Q: What does r2SCAN give for LaBiAl2O6 (space group Imm2, orthorhombic)?
A: The CBM effective mass is 0.41 m₀.

Q: What does HSE06 with spin-orbit coupling where it matters, over all directions give for BaCaGeS4 (space group P21/m)?
A: The CBM effective mass is 0.80 m₀.

Q: What does r²SCAN+rVV10 give for CsCuZnSe2 (space group Cmme, orthorhombic)?
A: The CBM effective mass is 0.45 m₀.

Q: What does r²SCAN+rVV10 give for BaPbTeSe (space group P4/mmm, tetragonal)?
A: The CBM effective mass is 0.21 m₀.

Q: What does r2SCAN give for Na4TeO5 (space group I4) (-0.5% biaxial strain in the (110) plane)?
A: The CBM effective mass is 0.51 m₀.

Task: estimate the r²SCAN+rVV10 result for Cs3Ta2S11 (space group P21/c, monoclinic).
Answer: CBM effective mass 7.40 m₀

Q: What does r²SCAN+rVV10 give for C5H11KO8S (space group P21, monoclinic)?
A: The CBM effective mass is 1.10 m₀.

Task: estimate the r²SCAN+D3(BJ) result for Hf2PtS6 (space group P-3m1, trigonal).
Answer: CBM effective mass 0.59 m₀

Q: What does v2-sregTM give for SiSe2 (space group C2221)?
A: The CBM effective mass is 1.00 m₀.

Task: estimate the r²SCAN+rVV10 result for ZnPSeS2 (space group C2/m, monoclinic).
Answer: CBM effective mass 0.29 m₀

Q: What does r²SCAN+rVV10 give for NaUSn2S6 (space group R3)?
A: The CBM effective mass is 2.20 m₀.

Q: What does HSE12s give for Pb2HgSeTe2 (space group P1)?
A: The CBM effective mass is 0.25 m₀.

Q: What does r2SCAN give for ZnAl2O4 spinel (space group Fd-3m, cubic)?
A: The CBM effective mass is 0.37 m₀.

Q: What does r2SCAN give for ordered MgSnP1.5Sb0.5 (space group C2, monoclinic)?
A: The CBM effective mass is 0.15 m₀.

Q: What does PBEsol+D4 give for Cs3SO4F (space group P-43m, cubic)?
A: The CBM effective mass is 0.45 m₀.

Task: estimate the r2SCAN result for Gd2ReO5 (space group I4/m, tetragonal).
Answer: CBM effective mass 1.70 m₀

Task: estimate the r²SCAN+rVV10 result for C14H17IO3 (space group P-1).
Answer: CBM effective mass 12.00 m₀

Task: estimate the r²SCAN+rVV10 result for CsK2IrO2 (space group Pnnm, orthorhombic).
Answer: CBM effective mass 17.00 m₀

Q: What does r2SCAN give for Eu(BF4)Cl (space group Pmn21, orthorhombic)?
A: The CBM effective mass is 1.50 m₀.

Q: What does r²SCAN+rVV10 give for C11H14AuCl4NOS (space group P-1)?
A: The CBM effective mass is 29.00 m₀.

Task: estimate the LDA result for Ca3Sb2S4Te2 (space group R-3m, rhombohedral).
Answer: CBM effective mass 0.19 m₀

Task: estimate the PBEsol result for Al2SSe2 (space group I41md).
Answer: CBM effective mass 0.38 m₀

Q: What does r²SCAN+rVV10 give for Cs2TlSbO4 (space group I-4, tetragonal)?
A: The CBM effective mass is 1.10 m₀.

Q: What does r²SCAN+U+rVV10 give for NpTiCl6 (space group C2/m, monoclinic)?
A: The CBM effective mass is 1.60 m₀.